DFT results

Compound	Space group	Method	Result
monoclinic BrInS2Sn	P2_1/m	LDA	calculated smallest direct gap 1.163 eV
tetragonal BLiS2	I-42d	HSE06	mean electron mass 0.40 electron masses
monoclinic Au8Pd3	C2/m	r2SCAN	density of states within about 0.4 eV of the Fermi level 0.295 states/eV per atom
La3CuIn3Ge2	P-62m	r2SCAN	resistivity times mean free path along worst axis 28.1 ×10⁻¹⁶ Ω m²